r²SCAN run on Co2Pt (space group Pnma) finished: net moment = 4.3 μB/formula unit
r²SCAN run on triclinic AlHf7Ge15O44(AsO4) (space group P1) finished: magnetic moment per formula unit = 0.00 μB
PBEsol+SOC run on cubic RuIr2Ge (space group Fm-3m) (remark: another spin order may be lower) finished: total spin moment = 1.23 μB/formula unit
r2SCAN+rVV10 run on tetragonal GaAl2MoTe6 (space group P-42m) finished: magnetic moment = 0.00 μB/formula unit
r2SCAN+rVV10 run on tetragonal Mg2Cd2Te3Se (space group P-4m2) finished: net magnetic moment per f.u. = 0.00 μB
r²SCAN run on Sc5Sn2 (space group C2/c) finished: total spin moment = 1.97 μB/formula unit
r²SCAN run on trigonal Li2SnS2 (space group P-3m1) finished: net magnetic moment per f.u. = 0.00 μB
r²SCAN run on orthorhombic Ti6Mn5Ir (space group Immm) finished: total magnetic moment = 3.31 μB/formula unit